Calculated properties

At the DFT-r2SCAN level, AlCuTeSe [#24] shows a lattice vibrational free energy at 50 K of 31 meV atom⁻¹, a lattice vibrational free energy at 100 K of 26 meV atom⁻¹, a lattice vibrational free energy at 200 K of 5 meV atom⁻¹, a lattice vibrational free energy at 298 K of -27 meV atom⁻¹, a lattice vibrational free energy at 600 K of -168 meV atom⁻¹ and a lattice vibrational free energy at 1000 K of -413 meV atom⁻¹.

At the DFT-r2SCAN level, FeAsSe [P21/c] shows a lattice vibrational free energy at 50 K of 42 meV atom⁻¹, a lattice vibrational free energy at 100 K of 40 meV atom⁻¹, a lattice vibrational free energy at 200 K of 29 meV atom⁻¹, a lattice vibrational free energy at 298 K of 7 meV atom⁻¹, a lattice vibrational free energy at 600 K of -101 meV atom⁻¹ and a lattice vibrational free energy at 1000 K of -303 meV atom⁻¹.

At the DFT-r2SCAN level, Au3P11 [Cm] shows a lattice vibrational free energy at 50 K of 47 meV atom⁻¹, a lattice vibrational free energy at 100 K of 43 meV atom⁻¹, a lattice vibrational free energy at 200 K of 27 meV atom⁻¹, a lattice vibrational free energy at 298 K of 1 meV atom⁻¹, a lattice vibrational free energy at 600 K of -115 meV atom⁻¹ and a lattice vibrational free energy at 1000 K of -328 meV atom⁻¹.

According to DFT-r2SCAN, Pt₃Zr₅ [#193] has a lattice vibrational free energy at 50 K of 21 meV atom⁻¹, a lattice vibrational free energy at 100 K of 15 meV atom⁻¹, a lattice vibrational free energy at 200 K of -12 meV atom⁻¹, a lattice vibrational free energy at 298 K of -50 meV atom⁻¹, a lattice vibrational free energy at 600 K of -210 meV atom⁻¹ and a lattice vibrational free energy at 1000 K of -483 meV atom⁻¹.

At the DFT-r2SCAN level, CuLaSrS₃ [#62] shows a lattice vibrational free energy at 50 K of 31 meV atom⁻¹, a lattice vibrational free energy at 100 K of 27 meV atom⁻¹, a lattice vibrational free energy at 200 K of 8 meV atom⁻¹, a lattice vibrational free energy at 298 K of -22 meV atom⁻¹, a lattice vibrational free energy at 600 K of -157 meV atom⁻¹ and a lattice vibrational free energy at 1000 K of -395 meV atom⁻¹.

According to r2SCAN+rVV10, SiS₂ [#14] has a lattice vibrational free energy at 50 K of 57 meV atom⁻¹, a lattice vibrational free energy at 100 K of 54 meV atom⁻¹, a lattice vibrational free energy at 200 K of 42 meV atom⁻¹, a lattice vibrational free energy at 298 K of 21 meV atom⁻¹, a lattice vibrational free energy at 600 K of -79 meV atom⁻¹ and a lattice vibrational free energy at 1000 K of -269 meV atom⁻¹.

According to DFT-r2SCAN, InMnZnS₄ [#74] has a lattice vibrational free energy at 50 K of 36 meV atom⁻¹, a lattice vibrational free energy at 100 K of 33 meV atom⁻¹, a lattice vibrational free energy at 200 K of 17 meV atom⁻¹, a lattice vibrational free energy at 298 K of -10 meV atom⁻¹, a lattice vibrational free energy at 600 K of -134 meV atom⁻¹ and a lattice vibrational free energy at 1000 K of -357 meV atom⁻¹.

At the r2SCAN+rVV10 level, La₂BaS₄ [#122] shows a lattice vibrational free energy at 50 K of 30 meV atom⁻¹, a lattice vibrational free energy at 100 K of 26 meV atom⁻¹, a lattice vibrational free energy at 200 K of 7 meV atom⁻¹, a lattice vibrational free energy at 298 K of -24 meV atom⁻¹, a lattice vibrational free energy at 600 K of -160 meV atom⁻¹ and a lattice vibrational free energy at 1000 K of -400 meV atom⁻¹.

According to DFT-r2SCAN, SrCaLaBiO6 [Pc] has a lattice vibrational free energy at 50 K of 53 meV atom⁻¹, a lattice vibrational free energy at 100 K of 51 meV atom⁻¹, a lattice vibrational free energy at 200 K of 38 meV atom⁻¹, a lattice vibrational free energy at 298 K of 18 meV atom⁻¹, a lattice vibrational free energy at 600 K of -85 meV atom⁻¹ and a lattice vibrational free energy at 1000 K of -277 meV atom⁻¹.

According to DFT-r2SCAN, Li₅NCl₂ [#166] has a lattice vibrational free energy at 50 K of 57 meV atom⁻¹, a lattice vibrational free energy at 100 K of 56 meV atom⁻¹, a lattice vibrational free energy at 200 K of 46 meV atom⁻¹, a lattice vibrational free energy at 298 K of 28 meV atom⁻¹, a lattice vibrational free energy at 600 K of -66 meV atom⁻¹ and a lattice vibrational free energy at 1000 K of -247 meV atom⁻¹.

At the r2SCAN+U+rVV10 level, C₄H₆Mn₂O₆ [#14] shows a lattice vibrational free energy at 50 K of 171 meV atom⁻¹, a lattice vibrational free energy at 100 K of 169 meV atom⁻¹, a lattice vibrational free energy at 200 K of 163 meV atom⁻¹, a lattice vibrational free energy at 298 K of 151 meV atom⁻¹, a lattice vibrational free energy at 600 K of 90 meV atom⁻¹ and a lattice vibrational free energy at 1000 K of -32 meV atom⁻¹.

At the DFT-r2SCAN level, CrVO4-type InPO₄ shows a lattice vibrational free energy at 50 K of 89 meV atom⁻¹, a lattice vibrational free energy at 100 K of 88 meV atom⁻¹, a lattice vibrational free energy at 200 K of 80 meV atom⁻¹, a lattice vibrational free energy at 298 K of 66 meV atom⁻¹, a lattice vibrational free energy at 600 K of -8 meV atom⁻¹ and a lattice vibrational free energy at 1000 K of -159 meV atom⁻¹.